DFT (r2SCAN) gives La2IrGe3 (P6/mmm) an absorption cross section per unit volume of a small sphere in water from 400 to 700 nm of 15 μm²/μm³ and an absorption cross section per unit volume of a small sphere in water from 700 to 1350 nm of 5.6 μm²/μm³.
DFT (r2SCAN) predicts that HfNi2Sn2 (P4/nmm) has an absorption cross section per unit volume of a small sphere in water from 400 to 700 nm of 15 μm²/μm³ and an absorption cross section per unit volume of a small sphere in water from 700 to 1350 nm of 4.9 μm²/μm³.
DFT (r2SCAN) gives TiTaAu (P4/nmm, tetragonal) an absorption cross section per unit volume of a small sphere in water from 400 to 700 nm of 12 μm²/μm³ and an absorption cross section per unit volume of a small sphere in water from 700 to 1350 nm of 4.8 μm²/μm³.
DFT (r2SCAN) gives YSc3 (P6_3/mmc, hexagonal) an absorption cross section per unit volume of a small sphere in water from 400 to 700 nm of 18 μm²/μm³ and an absorption cross section per unit volume of a small sphere in water from 700 to 1350 nm of 6.0 μm²/μm³.
DFT (r2SCAN) gives Ta5Nb4Rh2 (C2/m) an absorption cross section per unit volume of a small sphere in water from 400 to 700 nm of 13 μm²/μm³ and an absorption cross section per unit volume of a small sphere in water from 700 to 1350 nm of 3.0 μm²/μm³.
r²SCAN+rVV10 gives TiTeS (P21/m) an absorption cross section per unit volume of a small sphere in water from 400 to 700 nm of 17 μm²/μm³ and an absorption cross section per unit volume of a small sphere in water from 700 to 1350 nm of 5.7 μm²/μm³.
DFT (r2SCAN) gives CaSc4Pt5 (P4/mmm) an absorption cross section per unit volume of a small sphere in water from 400 to 700 nm of 35 μm²/μm³ and an absorption cross section per unit volume of a small sphere in water from 700 to 1350 nm of 4.5 μm²/μm³.
DFT (r2SCAN) gives Sr3Ca12Al (P4/mmm, tetragonal) an absorption cross section per unit volume of a small sphere in water from 400 to 700 nm of 65 μm²/μm³ and an absorption cross section per unit volume of a small sphere in water from 700 to 1350 nm of 6.4 μm²/μm³.